DFT results

Calculations on Y₃Mg₃Ir₂Pd (#189) with r²SCAN yield a color coordinate L* of 80 and a b* value of 0.00. With r²SCAN, we obtain for SrY₂O₄ (strontium yttrium oxide) (#227) (600 K) a median heat-carrier MFP of 49 nm, a median group speed of heat-conducting phonon modes of 3.0 km/s and a median phonon lifetime (heat-carrying modes) of 13 ps. Calculations on Ni(111) in contact with Ta₂O₅(100) with r²SCAN+rVV10 (remark: this method failed a lab check: a work of adhesion's change between two substrates) yield a work of separation of 1.32 J m⁻², an adhesion work (no more than twice the surface energy of the metal) of 1.32 J m⁻² and a Young's contact angle of 118 degrees. Calculations on Na₂PbPuTe₄ (#10) with r²SCAN+rVV10 yield an electron effective mass along a of 6.3 m_e, a conduction-band effective mass along b of 13 m_e and an electron effective mass perpendicular to the ab plane of 14 m_e. With r²SCAN + SOC, we obtain for holes in Nb2S9 (P-1) (remark: The undoped crystal's own electrons and holes change the coefficient by 10 μV/K or more up to 10¹⁸ per cm³ at 900 K, and the second set's often at heavier doping and lower temperature too. Those values hang on the gap, and on giving electrons and holes the same relaxation time. r2SCAN usually makes a gap too narrow. HSE06 gives these bands a gap of 2.04 eV) a thermopower S with 1e+18 carriers/cm³ at 900 K of 601 uV/K, a thermopower S with 1e+19 carriers/cm³ at 900 K of 528 uV/K, a thermopower S with 1e+20 carriers/cm³ at 900 K of 331 uV/K and a thermopower S with 1e+21 carriers/cm³ at 900 K of 134 uV/K. With r²SCAN, we obtain for Y2NiSi (Amm2) a minimum optical phonon frequency ω_min at the Γ point (imaginary modes negative) of 119.7 cm-1. Calculations on V₃Ru (#71) with r²SCAN yield an incompressibility of 239 GPa. Calculations on MgBeO₂ (#33) (300 K) with r²SCAN yield a size of cubic forces relative to harmonic forces in per cent for classical thermal motion of 14, a four-phonon percentage of the total scattering rate of heat-carrying phonons of 5 and a coherence contribution to lattice thermal conductivity in percent of 2. With r²SCAN, we obtain for SrZn₂WN₄ (#121) (remark: signs depend on the cell's orientation) a piezoelectric charge coefficient d14 of -3.9 pC/N and a piezoelectric charge coefficient d36 of -7.1 pC/N. Calculations on Y₃IrPd₂ (#65) with r²SCAN yield an avg. Bader charge (Y) of 1.67 e, an avg. Bader charge (Ir) of -2.04 e and an avg. Bader charge (Pd) of -1.48 e. With r²SCAN, we obtain for Zr₃Zn₂Al (#65) an electronic density of states at the Fermi level N(EF) of 0.56 per eV per atom. Calculations on ZnRh₂O₅ (#44) with r²SCAN yield a total magnetic moment per atom of 0.25 μB per atom.